DFT results

AgMgVSO3 [P1] was studied in r2SCAN (remark: doubtful), where its hole conductivity effective mass (directional harmonic mean) equals 2.069 m_e.

a K(110)/Nb$_3$B$_4$(001) junction was studied in r²SCAN+rVV10, where its work of interfacial separation equals 0.82 J/m^2, its minimum atom–atom distance between film and substrate equals 3.48 Å and its work function difference (K minus Nb$_3$B$_4$) equals -1.65 eV.

A selenium antisite on the mercury site in defect chalcopyrite Al$_2$HgSe$_4$ [I$\bar{4}$] (at the defect's most favorable μ limit) was studied in r²SCAN with HSE06 band edges, where its charge-state +2 formation energy (E$_F$ at the VB maximum) equals 0.01 eV, its charge-state +1 formation energy (E$_F$ at the VB maximum) equals 0.32 eV, its charge-state 0 formation energy (E$_F$ at the VB maximum) equals 1.16 eV, its charge-state -1 formation energy (E$_F$ at the VB maximum) equals 3.17 eV and its charge-state -2 formation energy (E$_F$ at the VB maximum) equals 4.89 eV.

Within r²SCAN with spin–orbit coupling, holes in the valence band of AlInSe$_6$Zn$_3$ [R3] is found to have a S (900 K, doping 1e+18 cm⁻³) of 673 uV/K, a S (900 K, doping 1e+19 cm⁻³) of 476 uV/K, a S (900 K, doping 1e+20 cm⁻³) of 284 uV/K and a S (900 K, doping 1e+21 cm⁻³) of 127 uV/K.

Interstitial Sn in MgSn2O5 [Cmcm] (in the growth that favours it most) was studied in r²SCAN with HSE06 band edges (remark: further charges may be stable), where its charge-state +3 formation energy (E$_F$ at the VB maximum) equals -5.84 eV, its charge-state +2 formation energy (E$_F$ at the VB maximum) equals -4.22 eV and its charge-state 0 formation energy (E$_F$ at the VB maximum) equals 2.74 eV.

a SiTe$_2$(01$\bar{1}$1)/SrTiO$_3$(100) junction was studied in r²SCAN+rVV10 (remark: this method failed a lab check: work of separation), where its work of interfacial separation equals 0.46 J/m^2.

P$_2$SSc$_6$Se$_3$ [C2/m] was studied in r2SCAN, where its enthalpy of formation equals -1.9 eV atom⁻¹.

Within r2SCAN, the (0001) facet of hexagonal Fe$_3$Sn is found to have a ΔE_H* (r2SCAN) of -0.834 eV.

HfMnPdTi [P4mm] was studied in MS-PBEl, where its electronic density of states near the Fermi level (within about 0.2 eV) equals 0.626 states/eV per atom and its average Fermi velocity equals 4.113 10⁵ m/s.

C$_6$H$_{20}$CuN$_{10}$ [P$\bar{1}$] was studied in r²SCAN+rVV10, where its hole eff. mass (16° from [011]) equals 6.7 m_e, its hole eff. mass (13° from [1$\bar{1}$1]) equals 14 m_e and its hole eff. mass (15° from [110]) equals 49 m_e.

Within r²SCAN+rVV10, BaSSeSn [P6$_3$mc] is found to have an E$_{hull}$ of 147 meV atom⁻¹, an E$_{coh}$ of 4.22 eV atom⁻¹, a density ρ of 4.61 g/cm^3 and a SOC-corrected formation energy of -1.347 eV atom⁻¹.

Within r2SCAN, Ag$_2$IrLa$_4$Pt [P2/m] is found to have an ε$_2$ at 3 eV excluding the intraband (Drude) term of 9.8 and an ε$_2$ at 5 eV excluding the intraband (Drude) term of 6.4.